Simulation summary

| Compound | Symmetry | Case | Functional | Electron effective mass [m_e] |
|---|---|---|---|---|
| ordered Li₂BiAlSe₁.₅S₂.₅ | P1 | on the lattice of Li4Tl2Al2Se3S5 | r²SCAN | 0.57 |